NbSeCl in R3m, rhombohedral by PBE -> magnetic moment 0.00 μ_B/atom
Ba2Cu2Ga intermetallic in P-3m1, trigonal by PBEsol -> ωln 6.9 meV, London magnetic penetration depth of the defect-free crystal 69 nm, clean-limit coherence length 157 nm, spread of SC gap Δ(k) over the FS 90 %, λ⟨ω²⟩ 54 meV²